Calculated properties

Formula  Symmetry  Functional  Remark  Strong-absorption onset (α = 10 μm⁻¹) [eV]
Bi2SO6  Cmce  DFT-HSE06  doubtful: the result may have an error that comes from the set-up or the analysis  3.003